Simulation summary

Mg5Pd10Si16 [F-43m] by r2SCAN meta-GGA => volume of the conventional unit cell 1990 Å³, number of formula units Z 4
BaLa4Y4 [I4/mmm] by HSE06 hybrid DFT => cell volume V 682.5 Å³, number of atoms in the cell 18, volume per atom 37.92 Å³
Pd2Ga [Pnma] by BLYP => unit cell volume 193.7 Å³, number of atoms in the cell 12
RuRhAl2 [P4/mmm] by DFT (PBE) => volume of the conventional unit cell (8 atoms) 108.2 Å³
HfTa2C3 [#164] by DFT (PBEsol) => cell volume (Z = 2) 136.0 Å³
Cs2K3LiF6 [#5] by PET-MAD-S 1.6 (machine-learned potential) => unit cell volume (24 atoms) 492.1 Å³
LaSc2Co [#123] by r2SCAN meta-GGA => cell volume V 92.24 Å³, number of atoms in the cell 4
fluorite IrO2 [Fm-3m] by r2SCAN meta-GGA => cell volume V (12 atoms) 119.5 Å³, volume per atom 9.962 Å³